DFT results

According to r2SCAN+rVV10, FePd(001) (P4/mmm) on a ZnO(112̄0) (P6₃mc) substrate has a closest atomic contact across the interface of 1.95 Å and an interface dipole (ID) of -0.22 eV.
According to r2SCAN+rVV10, AuSn₄(010) (Ccce) on a BaTe₂(112) (I4/mcm) substrate has a closest atomic contact across the interface of 2.96 Å and an interface dipole (ID) of 0.76 eV.